Computed values

r2SCAN+rVV10 run on Na2Ag2CaCl6 in C2/m finished: electron effective mass = 0.41 electron masses
r2SCAN with HSE06 band edges run on olivine-type Ca2GeO4, Ge-on-Ca antisite defect (Ge_Ca), lattice site 4a (0 0 0), growth environment most favourable for its incorporation (remark: further charges may be stable) finished: formation energy with Fermi level at valence band top (charge +2) = -4.66 eV, formation energy with Fermi level at valence band top (charge +1) = -1.09 eV, formation energy with Fermi level at valence band top (charge 0) = 1.67 eV
r2SCAN run on Sn1 Ta2 V3 in P63/mmc finished: reflectance (450 nm) = 53 %, reflectance (550 nm) = 55 %, reflectance (633 nm) = 60 %, reflectance (650 nm) = 60 %
HSE06 + spin-orbit coupling run on Ag2 S3 Si1 in Cc, electrons as charge carriers finished: highest power factor over relaxation time (300 K) = 2.0 ×10¹⁰ W/(m K² s), highest power factor over relaxation time (600 K) = 5.4 ×10¹⁰ W/(m K² s), highest power factor over relaxation time (900 K) = 9.5 ×10¹⁰ W/(m K² s)
r2SCAN run on K1 Na1 Np1 O3 in C2/m (remark: the magnetic order is undecided) finished: largest atomic moment = 2.63 μB, magnetisation = 0.37 T
r2SCAN run on Cu1 Ga2 Ni1 Sr2 in Ibam finished: width of hyperbolic range = 0.00 eV, mean interband ε2 from 800 to 2500 nm = 24
r2SCAN+U+rVV10 run on Cl2 Mn1 O1 Sn1 in Cmcm finished: field gradient Vzz (O) = 4.13 ×10²¹ V/m², field gradient's asymmetry (O) = 0.17, quadrupole coupling size (O) = 2.56 MHz, highest NQR line (O) = 0.763 MHz, field gradient Vzz (Cl) = 1.44 ×10²¹ V/m², field gradient's asymmetry (Cl) = 0.20
r2SCAN+rVV10 with HSE06 band edges run on SiSe2(010) (Ibam)/InP(110) (F-43m) heterostructure, coincidence cell 2 finished: valence offset (film less substrate) = -0.850 eV, conduction offset (film less substrate) = 0.425 eV
HSE06 run on CaGa4O7 in C2/c finished: electronic permittivity = 3.00, refractive index = 1.73, birefringence = 0.041, reflectance below the gap = 0.072, electronic polarisability = 15.5 Å³ per formula unit
r2SCAN run on As1 V1 in Cmcm finished: magnetic moment = 0.00 μB per atom
r2SCAN run on Co15 Ni2 Sn1 in P4/nmm finished: density = 9.16 g/cm³, cohesive energy = 4.63 eV/atom, states at Fermi level = 0.63 per eV per atom
HSE06 run on Mg3 Ti4 in P6/mmm finished: calculated band gap = 0.00 eV
r2SCAN run on L12 Pd3Sn in Pm-3m, (2 1 1) surface finished: work function = 4.56 eV
PBEsol run on Cs1 F6 Rb2 Ru1 in Fm-3m (remark: doubtful: the average over energy may be far from the value at the Fermi level itself, and can even change the other way) finished: density of states within about 0.2 eV of the Fermi level = 0.812 states/eV per atom
r2SCAN run on C2 S1 Sb1 V4 in P-6m2 finished: formation energy = -0.61 eV per atom
r2SCAN run on Hf1 S3 Zr1 in C2/m finished: elastic constant (C11) = 163 GPa, elastic constant (C12) = 42.4 GPa, elastic constant (C13) = 55.3 GPa, elastic constant (C22) = 173 GPa, elastic constant (C23) = 61.2 GPa, elastic constant (C33) = 130 GPa
r2SCAN run on Ba3 Mg4 Pd4 in Immm finished: electrons per atom (filled shells, Ba 5p) = 6.0, band centre from the Fermi level (filled shells, Ba 5p) = -13.76 eV, electrons per atom (filled shells, Pd 4d) = 9.7, band centre from the Fermi level (filled shells, Pd 4d) = -2.81 eV
r2SCAN+rVV10 run on Cd1 In4 P4 S1 in R3m, (11-20) surface, top layer Cd1 In4 P4 S1, then Cd1 In4 P4 S1 finished: outer atoms move out from slab middle (P) = 0.25 Å, outer atoms move out from slab middle (In) = -0.43 Å, outer atoms move out from slab middle (Cd) = -0.47 Å, outer atoms move out from slab middle (S) = 0.04 Å
r2SCAN run on HfN1−xCx (x = 0.267) in Fm-3m, configurationally random alloy finished: mixing energy = -51.2 meV/atom, interaction parameter = -0.524 eV per shared site, density = 13.46 g/cm³, volume above Vegard's law = 0.1 %
HSE06 run on C14H18CoN12O8 in P-1 finished: calculated least direct gap = 3.24 eV
r2SCAN+U+rVV10 run on NaTl2MnCl6 in I4/m finished: effective density of valence states at 300 K = 8.5e+19 per cm³, distance to the next valence band of its spin = 0.00 eV, distance to the valence top of the other spin = 0.04 eV
r2SCAN run on Ir2 Sn3 in P63/mmc finished: colour CIELAB (L*) = 74, colour CIELAB (a*) = 3, colour CIELAB (b*) = 0.00, colour CIELAB (C*) = 3
r2SCAN run on Zr3Ru2In in P4/mmm finished: unscreened plasma energy of free electrons = 3.19 eV, least unscreened plasma energy over polarisations = 3.05 eV, lowest plasmon = 12.73 eV, sunlight absorbed by an opaque piece = 42 %, daylight through a 10 nm film = 18 %, width of hyperbolic range = 0.00 eV
HSE06 run on Br2 I1 O1 Rb5 in Immm finished: calculated band gap = 2.06 eV